Q: What does DFT (r2SCAN) give for YZr2Si2 (P4/mbm, No. 127)?
A: The states at the Fermi level per eV per atom of its element (Y 4d) is 1.18, the states at the Fermi level per eV per atom of its element (Zr 4d) is 1.15 and the states at the Fermi level per eV per atom of its element (Si 3p) is 0.20.

Task: estimate the r2SCAN+SOC result for SrAl2P2 (R-3m, No. 166).
Answer: hole mass (harmonic mean over directions) 0.216 m_e

Task: estimate the DFT (r2SCAN) result for Ca4CuZn3 (Pmm2, No. 25).
Answer: bulk modulus 36 GPa

Task: estimate the DFT (r2SCAN) result for CaCo2Ge2 (I4/mmm, No. 139).
Answer: electrons per atom (filled shells, Co 3d) 8.0, band centre from the Fermi level (filled shells, Co 3d) -1.87 eV, electrons per atom (filled shells, Ge 4s) 1.5, band centre from the Fermi level (filled shells, Ge 4s) -9.20 eV, electrons per atom (filled shells, Ge 4p) 3.3 and band centre from the Fermi level (filled shells, Ge 4p) -3.40 eV

Task: estimate the r2SCAN+rVV10 result for C16H14FeN6S4 (P-1, No. 2).
Answer: mean Bader charge (Fe) 1.44 e, mean Bader charge (C) 0.25 e, mean Bader charge (N) -1.42 e, mean Bader charge (H) 0.17 e and mean Bader charge (S) 0.16 e

Task: estimate the DFT (r2SCAN) result for MgVB14 (Imma, No. 74).
Answer: elastic constant (C11) 533 GPa, elastic constant (C12) 72.7 GPa, elastic constant (C13) 98.3 GPa, elastic constant (C22) 395 GPa, elastic constant (C23) 69.9 GPa and elastic constant (C33) 446 GPa

Task: estimate the DFT (r2SCAN) result for Na2YIO6 (P2_1/c, No. 14).
Answer: field gradient Vzz (I) -0.54 ×10²¹ V/m², field gradient's asymmetry (I) 0.81, quadrupole coupling size (I) 9.05 MHz and highest NQR line (I) 2.47 MHz

Q: What does hybrid DFT (HSE06) give for Sn7Ge16RuO48 (P1)?
A: The calculated band gap is 2.41 eV.

Q: What does PET-OMAD-S (machine-learned potential) give for ordered BaMg0.5Cd1.5Ge2 (C222, No. 21) (+1% equibiaxial strain in (001), other strain components zero)?
A: The lowest optical phonon at the zone centre (negative if imaginary) is 32.34 cm⁻¹.

Task: estimate the r2SCAN+rVV10 result for K4PtP2S8 (P-1, No. 2).
Answer: volume 25.4 Å³/atom

Task: estimate the DFT (r2SCAN) result for CaLa2Ru (P2_1/m, No. 11).
Answer: field gradient Vzz (Ca) 0.69 ×10²¹ V/m², field gradient's asymmetry (Ca) 0.88, quadrupole coupling size (Ca) 0.684 MHz, highest NQR line (Ca) 0.134 MHz, field gradient Vzz (Ru) -9.18 ×10²¹ V/m² and field gradient's asymmetry (Ru) 0.68

Q: What does DFT (r2SCAN) give for L21 DyAu2In?
A: The electrons per atom (filled shells, Dy 5d) is 2.3, the band centre from the Fermi level (filled shells, Dy 5d) is -3.03 eV, the electrons per atom (filled shells, Au 5d) is 9.6, the band centre from the Fermi level (filled shells, Au 5d) is -4.87 eV, the electrons per atom (filled shells, In 5s) is 1.3 and the band centre from the Fermi level (filled shells, In 5s) is -5.95 eV.